Simulation summary

We ran DFT (LDA) on PbGe3 (space group C2/m) and found that its calculated Eg is 0.0 eV.